Calculated properties

crystal	space group	functional	result
BaSrIn2Sn2	P63/mmc	r2SCAN	formation energy -0.65 eV/atom
Rb$_{2}$NaNO$_{4}$	P2$_{1}$/m	r2SCAN	mass density 3.80 g/cc; cohesive energy E$_{c}$ 3.47 eV/atom